Computed values

| compound | symmetry | system | theory | result |
|---|---|---|---|---|
| NaMnInBr4 | P21/m | - | r²SCAN+U+rVV10 | electron band mass 1.10 m₀ |
| Sc₁₂Ni₆Pt | Im3̄ | - | DFT (r2SCAN) | net μ_spin (SOC) 3.57 μB per formula unit |
| Tl₂LaAcS₄ | P2/m | - | r²SCAN+rVV10 | calculated VBM–CBM gap 2.29 eV |
| alpha-Al2O3 | R-3c | Hf on Al's site next to Zr on Al's site | DFT (r2SCAN) | association energy (positive means attraction) for (Hf_Al–Zr_Al)⁺² from Hf_Al⁺¹ + Zr_Al⁺¹ -0.31 eV; association energy (positive means attraction) for (Hf_Al–Zr_Al)⁺¹ from Hf_Al⁺¹ + Zr_Al⁰ 0.83 eV; association energy (positive means attraction) for (Hf_Al–Zr_Al)⁰ from Hf_Al⁰ + Zr_Al⁰ 1.72 eV; association energy (positive means attraction) for (Hf_Al–Zr_Al)⁻¹ from Hf_Al⁰ + Zr_Al⁻¹ 2.31 eV; association energy (positive means attraction) for (Hf_Al–Zr_Al)⁻² from Hf_Al⁻¹ + Zr_Al⁻¹ 2.00 eV |
| Y₃Pd₃Zn₈ | Immm | - | DFT (r2SCAN) | unscreened Drude plasma frequency ħω_p 4.08 eV; minimum Drude plasma frequency over polarization directions 3.22 eV; lowest-energy plasmon 13.08 eV; plasmonic figure of merit −ε′/ε″ at 633 nm 0.68; fraction of incident sunlight absorbed by an opaque specimen 32 %; daylight transmission at 10 nm thickness 28 % |
| La₂Au₅Al₃ | Ibam | - | DFT (r2SCAN) | real part of the relative permittivity at 633 nm -8.4; ε″(633 nm) 11 |
| CsCr₅Se₈ | C2/m | - | DFT (r2SCAN) | phonon band center 167 cm^-1; Debye temperature θD from the average phonon frequency 321 K; largest gap in the vibrational density of states (VDOS) 19 cm^-1; phonon zero-point energy EZP 31.2 meV per atom; mass-specific isochoric heat capacity at 298 K 0.320 J/(g K) |
| KMnZrSe₃ | Cmcm | - | r²SCAN+rVV10 | local magnetic moment on Mn 3.88 μ_B; local magnetic moment on Zr -0.30 μ_B |